r2SCAN predicts that TiW on an a-Al₂O₃ substrate (remark: a learned potential made the glass) has a separated-electrode WF of 3.509 eV and an unrelaxed W_sep of 3.388 J/m2.

HSE06 gives trigonal Y₃SbP₂ (space group P3̄m1, No. 164) a calculated electronic band gap of 0.0 eV.

r2SCAN+U predicts that monoclinic BiCoSnO₅ (space group C2/c, No. 15) has a number of electrons in occupied 5s states per Sn atom of 0.6, an occupied Sn 5s band center relative to the valence band maximum of -6.81 eV, a number of electrons in occupied 5p states per Sn atom of 0.9, an occupied Sn 5p band center relative to the valence band maximum of -4.34 eV, a number of electrons in occupied 2p states per O atom of 5.1 and an occupied O 2p band center relative to the valence band maximum of -2.72 eV.

r2SCAN gives tetragonal TlPrMo₂O₈ (space group P4/nnc, No. 126) a number of electrons in occupied 4d states per Mo atom of 3.4, an occupied Mo 4d band center relative to the valence band maximum of -3.79 eV, a number of electrons in occupied 2p states per O atom of 4.7 and an occupied O 2p band center relative to the valence band maximum of -2.08 eV.

r2SCAN+rVV10 gives the Nb₅Si₃(101) (I4/mcm)/Mo₅Si₃(101) (I4/mcm) interface a separation work of 5.71 J/m2, a closest atomic contact across the interface of 2.50 Å and a contact potential difference (CPD) of -0.74 eV.

r2SCAN+U predicts that orthorhombic LuMnO₃ (space group Pnma, No. 62) has a maximum phonon frequency of 664 1/cm, a highest zone-center longitudinal optical phonon frequency of 664 1/cm, a phonon band centre of 338 1/cm, a Debye temperature from the first moment of the phonon density of states of 648 K, a largest gap in the vibrational density of states (VDOS) of 0 1/cm and an energy of zero-point lattice vibrations of 62.8 meV/atom.

r2SCAN+rVV10 shifted to the HSE06 gap predicts that monoclinic NaPb₂LaSe₄ (space group P2/m, No. 10) has a refractive index in the long-wavelength limit of 2.92, a high-frequency relative permittivity of 8.51, an optical constant n at 589 nm of 3.30, a long-wavelength Δn of 0.124, a birefringence Δn at 589 nm of 0.162 and a photon energy at which the direct absorption coefficient reaches 1 μm⁻¹ of 2.52 eV.

G0W0 with the Wannier-Mott model (from r2SCAN) gives orthorhombic ZnAlSbTe (space group Pmn2₁, No. 31) (remark: with the binding by the Wannier-Mott model) a calculated optical energy gap from BSE on top of G0W0 of 2.34 eV and a lowest direct excitonic transition energy from G₀W₀ and the Bethe–Salpeter equation of 2.34 eV.

r2SCAN predicts that rhombohedral Ca₁₈OsO₁₉ (space group R3̄, No. 148) has a density of 3.95 g/cm^3, an energy above the convex hull of competing phases of 78 meV/atom and a cohesive energy of 5.64 eV/atom.

r2SCAN gives Ti5Fe4Ni (space group P4/mmm) a G of 76.1 GPa, an E-modulus of 190 GPa, a Poisson ratio of 0.25, a density of 6.60 g/cm^3, a bulk modulus (K) of 124 GPa and a universal anisotropy index A^U of 0.09.

r2SCAN gives SrScPO (space group Pmc21) a refractive index for light polarized along the a axis of 2.528, a n (E ∥ b) of 2.215 and a n_c of 2.275.

r2SCAN+rVV10 predicts that the Ga₂AsP(100) (P4̄m2) [zincblende (110)]/Sb₂S₃(100) (Pnma) interface has a separation work of 0.351 J/m2, a closest atomic contact across the interface of 2.48 Å and an interfacial dipole energy of 0.797 eV.

r2SCAN predicts that tetragonal LaFe₂Ge₂ (space group I4/mmm, No. 139) has a Curie point temperature of 675 K, a mean-field estimate of the ordering temperature of 1140 K, a paramagnetic Curie–Weiss temperature of 1140 K and a magnon band width of 474 meV.

r2SCAN+U predicts that rhombohedral CoBO₃ (space group R3̄c, No. 167) (at 300 kelvin) has a frequency at 50% cumulative lattice thermal conductivity for 100 nm grains of 210 1/cm and a frequency at 90% cumulative lattice thermal conductivity for 100 nm grains of 354 1/cm.

r2SCAN gives monoclinic Ag₅Ga₂Al₄ (space group C2/m, No. 12) an EFG tensor eigenvalue V_zz for Ga of -7.57 ×10²¹ V/m², a η of the EFG at Ga of 0.52, a Ga NQCC (absolute value) of 31.3 MHz and a Ga NQR frequency ν_NQR (highest line) of 16.3 MHz.

PBEsol+DMFT at 600 K with a fixed double counting, paramagnetic gives monoclinic FeCoGe₂ (space group P2₁, No. 4) (double counting: fixed, bands: pbesol, kelvin: 600) a PM-state E_gap (DMFT) of 0.0 eV, a DMFT quasiparticle mass enhancement m*/m_b of 1.92, a linear specific-heat coefficient γ (DMFT, per f.u.) of 28.0 mJ/(mol K²), a maximum persistent local magnetic moment along one axis in the paramagnetic state (DMFT) of 0.77 Bohr magnetons and a largest instantaneous local magnetic moment along one axis from DMFT of 1.83 Bohr magnetons.